Formula  Space group  Method  Largest acousto-optic figure of merit for longitudinal sound [10⁻¹⁵ s³/kg]  Largest Brillouin figure n⁷p²/ρv [10⁻⁹ m² s/kg]  Change of the mean refractive index with pressure [10⁻³ per GPa]  Largest stress-optic coefficient [per TPa]
Nd(OH)3  P63/m  r2SCAN  2.29  54.8  5.57  7.00
wurtsalt ZnZrN2  P3m1, #156  r²SCAN+rVV10  2.65  116  -1.50  9.51
CuIn5Se4S4  P-42m, #111  r²SCAN+rVV10  18.99  520  12.18  29.88
DySCl  P21/c, #14  r²SCAN+rVV10  27.09  692.4  13.40  31.7
ZnInAsTe  R3m, #160  r²SCAN+rVV10  79.70  2074.4  -30.05  21.03